silver nickel oxide Ag2Ni2O5 in Fmmm
functional: r2SCAN+U
largest sphere-integrated spin magnetic moment: 1.13 μB
stabilization energy of the best altermagnetic state over the best competing magnetic state: -64 meV per magnetic atom

CsYTe4 in P4/mcc
functional: r2SCAN+rVV10
density ρ: 5.69 g/cm3
cohesive energy E_c: 3.61 eV atom⁻¹

CuOSSc in P4/nmm, at 5 GPa
functional: DFT-PBEsol
static relative permittivity: 26.5

yttrium scandium copper germanide YSc2Cu4Ge4 in Immm
functional: DFT (r2SCAN)
rigidity modulus: 74.9 GPa
Young's modulus (Y): 185 GPa
Poisson's ratio σ: 0.23
density ρ: 6.70 g/cm3
bulk modulus: 115 GPa
universal elastic anisotropy index: 0.09

intermetallic BaPt2Zn2 in I4/mmm, at 1 GPa
functional: hybrid DFT (HSE06)
softest optical mode frequency at q = 0 (negative if unstable): 63.94 cm^-1

Se2Si in I4/mcm, electron transport
functional: HSE06+SOC
Seebeck coefficient at 900 K and a carrier concentration of 1e+18 cm⁻³: -608 μV/K
Seebeck coefficient at 900 K and a carrier concentration of 1e+19 cm⁻³: -412 μV/K
Seebeck coefficient at 900 K and a carrier concentration of 1e+20 cm⁻³: -237 μV/K
Seebeck coefficient at 900 K and a carrier concentration of 1e+21 cm⁻³: -126 μV/K

AgInS2 in Fd-3m
functional: hybrid DFT (HSE06)
calculated minimum direct energy gap: 0.88 eV
density ρ: 5.97 g/cm3
energy above the convex hull of competing phases: 98 meV atom⁻¹
experiment: AgInS2 (chalcopyrite, I-42d): band gap = 1.88 eV (300 K, direct); AgInS2 (laforetite, I-42d): density = 4.92 g/cm³ (given as specific gravity)

intermetallic CaPd2Ga3 in P6/mmm
functional: DFT (r2SCAN)
electric field gradient (EFG) V_zz at palladium nuclei: 4.56 ×10²¹ V/m²
EFG asymmetry (Pd): 0.69
absolute value of the nuclear quadrupole coupling constant of palladium: 72.8 MHz
highest nuclear quadrupole resonance frequency of palladium: 20.3 MHz